Simulation summary

Within HSE12s, tetragonal Sr₂CaRuO₆ (I4/m, #87) (-2.4% (001) biaxial strain, out-of-plane dimension fixed) (remark: doubtful) is found to have a calculated electronic band gap of 0.92 eV.